| formula | symmetry | theory | result |
|---|---|---|---|
| MnCr2O4 | I4_1/amd | PBE+U | unit cell volume (28 atoms) 317.0 Å³ |
| BAl3P3As | P3m1 | r²SCAN+D3(BJ) | volume of the unit cell (8 atoms) 150.0 Å³ |
| Zr2CdN | Cmcm | r2SCAN | unit-cell volume (Z = 4) 272.3 Å³ |
| Li3Mn2HfSe6 | C2/m | r2SCAN | cell volume V (24 atoms) 478.1 Å³; volume per atom 19.92 Å³ |
| ZrBi2 | Pnma | PBEsol | volume of the unit cell (Z = 4) 311.3 Å³ |
| Ca2TiSiO6 | Fm-3m | PET-OMat-S (machine-learned potential) | unit cell volume (Z = 4) 419.6 Å³; volume per atom 10.49 Å³ |
| Cu12VAs3S16 | R3c | r2SCAN | volume of the conventional unit cell (hexagonal axes, Z = 6) 3469 Å³; volume per atom 18.07 Å³ |
| Ba8PtSi2O14 | C2/m | r2SCAN | volume of the conventional unit cell (Z = 2) 843.0 Å³ |
| Fe4Co | I4/mmm | LDA | cell volume (Z = 2) 105.7 Å³ |
| Hf2Co2SnSb | P321 | r2SCAN | cell volume (18 atoms) 310.3 Å³; volume per atom 17.24 Å³ |
| Ni5AgCu4Al2 | Cm | HSE06 | cell volume 285.7 Å³; number of formula units Z 2 |
| WAl4 | Cm | PBE+D3 | unit cell volume 468.9 Å³; number of atoms in the cell 30; volume per atom 15.63 Å³ |
| LaZn3Sb3 | P6_3/mmc | r²SCAN+rVV10 | cell volume (14 atoms) 377.4 Å³ |
| HfPtSi2 | Pmn21 | PBEsol | cell volume 121.7 Å³; number of atoms in the cell 8; volume per atom 15.21 Å³ |
| HfZr2Rh3 | Immm | SevenNet-0 (machine-learned potential) | conventional cell volume (12 atoms) 220.7 Å³; volume per atom 18.39 Å³ |
| Sm(HCO2)3 | R3m | r²SCAN+rVV10 | cell volume V (hexagonal axes, 39 atoms) 379.9 Å³ |
| TlLi2CuO2 | I4mm | MACE-MPA-0 (machine-learned potential) | unit cell volume 153.7 Å³; number of atoms in the cell 12; volume per atom 12.81 Å³ |
| Al2YScO6 | P3m1 | PBE | conventional cell volume 110.8 Å³; number of atoms in the cell 10 |
| Al4GaN5 | R3m | PBEsol | conventional cell volume (hexagonal axes) 319.8 Å³; number of formula units Z 3 |
| Pa | R-3m | optB86b-vdW | unit cell volume (hexagonal axes, 9 atoms) 221.6 Å³ |
| MnCoGa | I4mm | r2SCAN | cell volume (Z = 2) 76.80 Å³ |
| Mn5Ga | Cmmm | r2SCAN | volume of the conventional unit cell 176.3 Å³; number of formula units Z 2 |
| ZnAl2O4 spinel | Fd-3m | vdW-DF | unit cell volume 564.5 Å³; number of formula units Z 8; volume per atom 10.08 Å³ |
| CsIF6 | R-3 | SevenNet-0 (machine-learned potential) | unit cell volume (hexagonal axes) 490.8 Å³; number of atoms in the cell 24; volume per atom 20.45 Å³ |